DFT results

Formula; Symmetry; Functional; Remark; Result
Ga8P3Sb5; P3m1; GGA-PBEsol; -; "volume of the unit cell 404.3 Å³; number of formula units Z 1"
monoclinic Zr-Mn-In compound Zr3MnIn6; Pm; PET-OMat-S (machine-learned potential); -; "volume of the unit cell 218.1 Å³; number of formula units Z 1; volume per atom 21.81 Å³"
tetragonal LaAsO4; I4_1/amd; GGA-PBEsol; -; "volume of the unit cell 359.5 Å³; number of atoms in the cell 24"
hexagonal sodium zinc phosphide (NaZnP); P6_3/mmc; r2SCAN+rVV10; -; "volume of the unit cell (Z = 2) 117.1 Å³; volume per atom 19.52 Å³"
Pt2SnBi3; R-3; r2SCAN+rVV10; -; "volume of the unit cell (hexagonal axes, Z = 6) 895.7 Å³; volume per atom 24.88 Å³"
Fe2Al; P-3m1; r²SCAN; -; volume of the unit cell (3 atoms) 36.99 Å³
orthorhombic W-Zn-Cd-Ga compound W3Zn2CdGa6; Fmmm; PET-OMAD-S (machine-learned potential); -; volume of the unit cell (Z = 4) 717.7 Å³
zinc-blende CdTe; F-43m; WC; -; "volume of the unit cell 271.1 Å³; number of formula units Z 4"
tetragonal copper beryllium bromide (Cu2BeBr4); I-42m; r²SCAN; -; volume of the unit cell (14 atoms) 333.3 Å³
tetragonal BaCuSF; P4/nmm; GGA-PBE; -; "volume of the unit cell 154.7 Å³; number of atoms in the cell 8; volume per atom 19.34 Å³"
tetragonal silver rhenium oxide (AgReO4); I4_1cd; r2SCAN+D3(BJ); -; volume of the unit cell (96 atoms) 1562 Å³
hexagonal yttrium rhodium aluminum germanide (Y3RhAl3Ge2); P-62m; r2SCAN+rVV10; -; "volume of the unit cell 175.5 Å³; number of atoms in the cell 9"
W2As2O9; Pmn21; r2SCAN+rVV10; -; volume of the unit cell (26 atoms) 394.7 Å³
hexagonal zirconium silicide (Zr2Si); P-62m; GGA-PBEsol; -; volume of the unit cell (Z = 3) 173.3 Å³
CrPt4; I4/m; HSE; not the ground state; volume of the unit cell (Z = 2) 151.5 Å³
monoclinic TaIBr2F6; C2; r2SCAN+D4; -; "volume of the unit cell 473.4 Å³; number of formula units Z 2"
hexagonal Cu2SSe; P-6m2; SevenNet-0 (machine-learned potential); -; "volume of the unit cell 225.3 Å³; number of formula units Z 3"
tetragonal SrCaZrTiO6; I-4; PET-MAD-S 1.6+D3(BJ) (machine-learned potential); -; "volume of the unit cell 247.5 Å³; number of formula units Z 2"
tetragonal Ba; I4/mmm; r²SCAN; -; "volume of the unit cell 130.2 Å³; number of atoms in the cell 2"
RuBe3; Fm-3m; r²SCAN; -; "volume of the unit cell 150.2 Å³; number of formula units Z 4; volume per atom 9.390 Å³"
orthorhombic Al2B2N3P; Pmm2; rev-vdW-DF2; -; "volume of the unit cell 93.51 Å³; number of formula units Z 1"
hexagonal Pt-Rh compound PtRh; P-6m2; r2SCAN+rVV10; -; "volume of the unit cell 29.10 Å³; number of formula units Z 1"
monoclinic Cd4Zn2Se3STe2; C2; r²SCAN; -; volume of the unit cell (Z = 2) 673.9 Å³
orthorhombic LaYSi2H2; Amm2; r²SCAN; -; volume of the unit cell (Z = 2) 199.4 Å³